DFT results

[r²SCAN+rVV10] CsGe2SiP3 (Pmc21): unit cell volume (Z = 2) = 379.8 Å³
[HSEsol] tetragonal AgZn2InTe4 (I-4, No. 82): volume of the conventional unit cell = 483.7 Å³, number of formula units Z = 2, volume per atom = 30.23 Å³
[r²SCAN+rVV10] Mg3Y2Au2 (Cmmm): cell volume V (Z = 2) = 333.0 Å³, volume per atom = 23.79 Å³
[r2SCAN] monoclinic Ir2PbSn3Ge2 (P21, No. 4): volume of the conventional unit cell (16 atoms) = 345.3 Å³
[HSE06] K3TlF4 (I4/mmm): conventional cell volume = 325.0 Å³, number of formula units Z = 2
[r2SCAN] monoclinic La3TaN4 (C2/m, No. 12): unit cell volume (Z = 2) = 250.4 Å³, volume per atom = 15.65 Å³
[HISS] PdGe2 (Cmce): volume of the unit cell (Z = 8) = 410.6 Å³
[r2SCAN] Sc2Zr12Ni10Cu41 (P-6): unit cell volume (65 atoms) = 876.2 Å³
[r2SCAN] tetragonal Ti2TaIr (P4/mmm, No. 123): unit cell volume = 64.27 Å³, number of atoms in the cell = 4
[r2SCAN] Li2CuO2 (C2/m): cell volume V = 91.20 Å³, number of formula units Z = 2
[r²SCAN+rVV10] orthorhombic tin dibromide (Pnma, No. 62): unit cell volume = 396.1 Å³, number of formula units Z = 4
[PBEsol] LaGa2Ge2 (P-3m1): conventional cell volume = 110.9 Å³, number of formula units Z = 1
[rigid-ion Morse (force field)] hexagonal MgZnO2 (P-6m2, No. 187): cell volume = 44.06 Å³, number of formula units Z = 1, volume per atom = 11.02 Å³
[MACE-MPA-0 (machine-learned potential)] rhombohedral KAgCu6O4 (R-3m, No. 166) (remark: doubtful: it relaxed to a cell whose proportions differ from the given one's by over 8%): unit cell volume (hexagonal axes, Z = 3) = 575.8 Å³, volume per atom = 15.99 Å³
[PBEsol] zinc-blende SnC (F-43m): volume of the unit cell = 127.6 Å³, number of atoms in the cell = 8
[LDA] double perovskite Ba2MgWO6 (Fm-3m): unit cell volume (40 atoms) = 513.6 Å³, volume per atom = 12.84 Å³